Computed values

compound  space group  system  theory  (1+/1-) charge transition level above the VBM [eV]  (1+/1-) charge transition level below the CBM [eV]
Ca5Ga6O14  Cmc21  H_{i}  DFT-HSE06  4.25  0.66